r2SCAN run on La2YSn7 [Cmmm] finished: spectral width of the hyperbolic regime = 0.00 eV, mean imaginary part of the interband dielectric function from 800 to 2500 nm = 48
r2SCAN run on YCu12 [I4/mmm] finished: spectral width of the hyperbolic regime = 0.00 eV, mean imaginary part of the interband dielectric function from 800 to 2500 nm = 56
r2SCAN run on ScPd2ZnGa2 [P-3m1] finished: spectral width of the hyperbolic regime = 0.00 eV, mean imaginary part of the interband dielectric function from 800 to 2500 nm = 33
r2SCAN run on Sr2Ni2As2N [C2/m] finished: spectral width of the hyperbolic regime = 0.00 eV, mean imaginary part of the interband dielectric function from 800 to 2500 nm = 24